First-principles data

According to WC, rhombohedral silver aluminum disulfide (space group R-3m, No. 166) has a volume of the unit cell (hexagonal axes, 12 atoms) of 232.0 Å³.